Calculated properties

Within DFT-r2SCAN, Pt₅Sc in P6/mmm, No. 191 is found to have a cell volume V (6 atoms) of 105.4 Å³. Cu₂GaInS₄ in I4̄2m, No. 121 was studied in DFT-r2SCAN, where its cell volume V equals 317.4 Å³, its number of formula units Z equals 2 and its volume per atom equals 19.83 Å³. Within PET-OMat-S (machine-learned potential), Mn2Fe3Al in P4/mmm is found to have a cell volume V of 67.70 Å³ and a number of formula units Z of 1. Within PBE+D3, B₆InSb₇ in Fmm2, No. 42 is found to have a cell volume V of 1345 Å³ and a number of formula units Z of 4. Within MS-B86bl, WRh4 in I4/mmm is found to have a cell volume V (Z = 2) of 140.9 Å³. InNi₂Te in Pbcm, No. 57 was studied in PET-OMat-S (machine-learned potential), where its cell volume V (16 atoms) equals 285.6 Å³ and its volume per atom equals 17.85 Å³. HfO₈Sn₃ in P2/m, No. 10 was studied in DFT-PBE, where its cell volume V equals 152.9 Å³, its number of atoms in the cell equals 12 and its volume per atom equals 12.74 Å³. AlCu in R3̄m, No. 166 was studied in DFT-PBE, where its cell volume V (hexagonal axes) equals 168.2 Å³, its number of formula units Z equals 6 and its volume per atom equals 14.02 Å³. BNbO₄ in I4̄, No. 82 was studied in DFT-r2SCAN, where its cell volume V equals 212.3 Å³ and its number of formula units Z equals 2. Within DFT-r2SCAN, Ba₃BeO₅ in Pmma, No. 51 is found to have a cell volume V (18 atoms) of 312.1 Å³ and a volume per atom of 17.34 Å³. Ge₂PbSi in P4̄m2, No. 115 was studied in rVV10, where its cell volume V equals 110.6 Å³ and its number of formula units Z equals 1. Within DFT-r2SCAN, Al₂CoSi₂ in C2/m, No. 12 is found to have a cell volume V of 278.8 Å³ and a number of atoms in the cell of 20. GeMn₂Pd₅ in P4/mmm, No. 123 was studied in DFT-PBE, where its cell volume V equals 120.8 Å³, its number of formula units Z equals 1 and its volume per atom equals 15.10 Å³. Al₅Cu₅O₁₂Si in Pm, No. 6 was studied in r²SCAN+U+rVV10, where its cell volume V equals 448.5 Å³ and its number of atoms in the cell equals 46. Ca2TiNbO6 in P4/mmm was studied in DFT (LDA), where its cell volume V (10 atoms) equals 117.4 Å³. Within DFT-r2SCAN, CuInP₄Sn₂ in I4̄, No. 82 is found to have a cell volume V of 374.1 Å³ and a number of formula units Z of 2. Within DFT-r2SCAN, Cs2AcLaSe3S in Pm is found to have a cell volume V of 294.9 Å³ and a number of atoms in the cell of 8. Within DFT-r2SCAN, La3Pt4Sn4 in Immm is found to have a cell volume V (Z = 2) of 543.0 Å³. Al₅SrZn₂ in Immm, No. 71 was studied in DFT-r2SCAN, where its cell volume V (Z = 2) equals 305.6 Å³ and its volume per atom equals 19.10 Å³. neodymium aluminum oxide in R3̄c, No. 167 was studied in r²SCAN0, where its cell volume V (hexagonal axes) equals 312.9 Å³ and its number of atoms in the cell equals 30. InLiO in P4/mmm, No. 123 was studied in DFT-PBE, where its cell volume V equals 42.12 Å³ and its number of formula units Z equals 1. Ta2NbWO6 in R3 was studied in DFT-PBEsol, where its cell volume V (hexagonal axes, Z = 3) equals 333.5 Å³ and its volume per atom equals 11.12 Å³. Within HSE06+D3, Cu₃LaS₃ in R3̄, No. 148 is found to have a cell volume V (hexagonal axes, 42 atoms) of 758.5 Å³. PdRh₃ in P4/mmm, No. 123 was studied in DFT-r2SCAN, where its cell volume V equals 56.08 Å³, its number of atoms in the cell equals 4 and its volume per atom equals 14.02 Å³. beryllium molybdate in I4̄, No. 82 was studied in DFT-r2SCAN, where its cell volume V equals 229.9 Å³ and its number of formula units Z equals 2. KLaRbS₂Te₂Y in P2/m, No. 10 was studied in DFT-r2SCAN, where its cell volume V equals 272.4 Å³, its number of formula units Z equals 1 and its volume per atom equals 34.05 Å³. Within HSE06+D3, trifluorosulfonium tetrafluoroborate in Pnma, No. 62 is found to have a cell volume V (Z = 4) of 491.0 Å³. ClCsF₃KSn in C2/m, No. 12 was studied in r²SCAN+rVV10, where its cell volume V equals 741.7 Å³ and its number of formula units Z equals 4. SrTa2O6 in R32 was studied in DFT-HSE06, where its cell volume V (hexagonal axes, 27 atoms) equals 367.7 Å³. Within DFT-HSE06, K₂O₆RuTi in Fm3̄m, No. 225 is found to have a cell volume V (Z = 4) of 459.7 Å³. Bi₄LiNb₃O₁₄ in C2/c, No. 15 was studied in DFT-r2SCAN, where its cell volume V equals 1202 Å³ and its number of atoms in the cell equals 88. Within DFT-r2SCAN, K2Nb3Se6 in Amm2 is found to have a cell volume V of 1083 Å³, a number of formula units Z of 4 and a volume per atom of 24.61 Å³.